α-iron phosphate (space group P3121, #152) / HSE06 / unit cell volume (Z = 3) 263.0 Å³
HfN3NiY (space group Imm2, #44) / r2SCAN / unit-cell volume 136.9 Å³ / number of atoms in the cell 12
lonsdaleite germanium / GFN1-xTB (tight binding) / unit cell volume 97.41 Å³ / number of atoms in the cell 4
Sr3ZrOsO7 (space group I4mm) / SevenNet-0 (machine-learned potential) / unit cell volume 352.4 Å³ / number of formula units Z 2 / volume per atom 14.68 Å³
Sr2HfTiO6 (space group I4/m) / MACE-MPA-0 (machine-learned potential) / unit cell volume (20 atoms) 261.7 Å³
LiPbBiBr6 (space group P-31c) / r2SCAN+rVV10 / unit-cell volume (Z = 2) 569.2 Å³
β-tridymite SiO2 (space group P63/mmc) / rVV10 / cell volume V 207.5 Å³ / number of formula units Z 4
Cd3SSe2 (space group P3m1, #156) / LDA / conventional cell volume (Z = 2) 315.1 Å³
AlNi2Y (space group R-3m, #166) / r2SCAN / unit-cell volume (hexagonal axes) 200.4 Å³ / number of formula units Z 3 / volume per atom 16.70 Å³
antifluorite magnesium plumbide / r2SCAN / unit cell volume 317.3 Å³ / number of atoms in the cell 12 / volume per atom 26.44 Å³
L12 Ag3Au / EAM (force field) / unit-cell volume 67.25 Å³ / number of formula units Z 1 / volume per atom 16.81 Å³
Co6Sm3Sn5 (space group Immm, #71) / r2SCAN / unit cell volume 534.8 Å³ / number of atoms in the cell 28
CoFe2Ni2Pt (space group P4mm, #99) / LDA / volume of the unit cell (6 atoms) 67.36 Å³
PbLa3Sb4S12 (space group P1) / r2SCAN+rVV10 / volume of the unit cell (Z = 1) 491.4 Å³
Cl20FGeNb9O9 (space group Cm, #8) / r2SCAN+D4 / cell volume 1697 Å³ / number of formula units Z 2 / volume per atom 21.21 Å³
BaO6TeTi (space group P312, #149) / HSE06 / unit cell volume (Z = 1) 135.5 Å³ / volume per atom 15.06 Å³